According to SevenNet-l3i5 (machine-learned potential), Ni4Ta3 in I4/mmm has a unit cell volume (14 atoms) of 194.2 Å³ and a volume per atom of 13.87 Å³.
According to PBEsol, sodium potassium niobate in P4/mmm has a unit cell volume (10 atoms) of 124.6 Å³.
At the PBEsol level, BiTeS in C2/m shows a unit cell volume (Z = 4) of 355.5 Å³.
According to MACE-MPA-0 (machine-learned potential), Ti4Si3Ge in Fmmm has a unit cell volume of 477.0 Å³ and a number of formula units Z of 4.